When CSi5 (space group #36) is calculated with r2SCAN meta-GGA, the cell volume (24 atoms) is 427.4 Å³ and the volume per atom is 17.81 Å³.